Formula, Symmetry, Theory, Shortest bond length from Si to its first coordination sphere [Å], Longest Si bond length in the first coordination shell [Å]
monoclinic InCoSi, "P2₁/m, No. 11", r²SCAN, 2.275, 2.536